compound; space group; case; functional; remark; result
AgBiIn4S8; R3m; holes; r2SCAN + SOC; The undoped crystal's own electrons and holes change the coefficient by 10 μV/K or more up to 10¹⁸ per cm³ at 300 K, up to 10¹⁹ at 600 K and up to 10²⁰ at 900 K, and the second set's often at heavier doping and lower temperature too. Those values, of which some even have their sign reversed, hang on the gap, and on giving electrons and holes the same relaxation time. r2SCAN usually makes a gap too narrow. HSE06 gives these bands a gap of 0.66 eV; "300 K Seebeck coefficient when doped to 1e+18 carriers per cubic centimeter 650 μV K⁻¹; 300 K Seebeck coefficient when doped to 1e+19 carriers per cubic centimeter 473 μV K⁻¹; 300 K Seebeck coefficient when doped to 1e+20 carriers per cubic centimeter 274 μV K⁻¹; 300 K Seebeck coefficient when doped to 1e+21 carriers per cubic centimeter 74 μV K⁻¹"
titanite-type AlCaSiO4F; -; electrons as charge carriers; HSE06 + SOC; -; "300 K Seebeck coefficient when doped to 1e+18 carriers per cubic centimeter -398 μV K⁻¹; 300 K Seebeck coefficient when doped to 1e+19 carriers per cubic centimeter -208 μV K⁻¹; 300 K Seebeck coefficient when doped to 1e+20 carriers per cubic centimeter -66 μV K⁻¹"
Cu2BaSiS4; I222; electrons as charge carriers; r2SCAN + SOC; -; "300 K Seebeck coefficient when doped to 1e+18 carriers per cubic centimeter -397 μV K⁻¹; 300 K Seebeck coefficient when doped to 1e+19 carriers per cubic centimeter -207 μV K⁻¹; 300 K Seebeck coefficient when doped to 1e+20 carriers per cubic centimeter -70 μV K⁻¹; 300 K Seebeck coefficient when doped to 1e+21 carriers per cubic centimeter -31 μV K⁻¹"
AlGaZnTe2Se2; P1; electrons as charge carriers; HSE06 + SOC; -; "300 K Seebeck coefficient when doped to 1e+18 carriers per cubic centimeter -406 μV K⁻¹; 300 K Seebeck coefficient when doped to 1e+19 carriers per cubic centimeter -218 μV K⁻¹; 300 K Seebeck coefficient when doped to 1e+20 carriers per cubic centimeter -101 μV K⁻¹; 300 K Seebeck coefficient when doped to 1e+21 carriers per cubic centimeter -35 μV K⁻¹"
Ba3GeO5; I4/mcm; hole transport; HSE06 + SOC; -; "300 K Seebeck coefficient when doped to 1e+18 carriers per cubic centimeter 728 μV K⁻¹; 300 K Seebeck coefficient when doped to 1e+19 carriers per cubic centimeter 530 μV K⁻¹; 300 K Seebeck coefficient when doped to 1e+20 carriers per cubic centimeter 335 μV K⁻¹; 300 K Seebeck coefficient when doped to 1e+21 carriers per cubic centimeter 152 μV K⁻¹"
WMo3Se4S4; P3m1; electrons; r2SCAN + SOC; The undoped crystal's own electrons and holes change the coefficient by 10 μV/K or more up to 10¹⁸ per cm³ at 600 K and up to 10¹⁹ at 900 K, and the second set's often at heavier doping and lower temperature too. Those values hang on the gap, and on giving electrons and holes the same relaxation time. r2SCAN usually makes a gap too narrow. HSE06 gives these bands a gap of 0.90 eV; "300 K Seebeck coefficient when doped to 1e+18 carriers per cubic centimeter -474 μV K⁻¹; 300 K Seebeck coefficient when doped to 1e+19 carriers per cubic centimeter -276 μV K⁻¹; 300 K Seebeck coefficient when doped to 1e+20 carriers per cubic centimeter -88 μV K⁻¹; 300 K Seebeck coefficient when doped to 1e+21 carriers per cubic centimeter -43 μV K⁻¹"
Hg2ZnSe3; Cc; electrons; HSE06 + SOC; -; "300 K Seebeck coefficient when doped to 1e+18 carriers per cubic centimeter -135 μV K⁻¹; 300 K Seebeck coefficient when doped to 1e+19 carriers per cubic centimeter -44 μV K⁻¹"
SnGe2Si; I-42d; hole transport; r2SCAN + SOC; The undoped crystal's own electrons and holes change the coefficient by 10 μV/K or more up to 10¹⁸ per cm³ at 600 K and up to 10¹⁹ at 900 K, and the second set's often at heavier doping and lower temperature too. Those values, of which some even have their sign reversed, hang on the gap, and on giving electrons and holes the same relaxation time. r2SCAN usually makes a gap too narrow. HSE06 gives these bands a gap of 0.92 eV; "300 K Seebeck coefficient when doped to 1e+18 carriers per cubic centimeter 395 μV K⁻¹; 300 K Seebeck coefficient when doped to 1e+19 carriers per cubic centimeter 211 μV K⁻¹; 300 K Seebeck coefficient when doped to 1e+20 carriers per cubic centimeter 84 μV K⁻¹; 300 K Seebeck coefficient when doped to 1e+21 carriers per cubic centimeter 31 μV K⁻¹"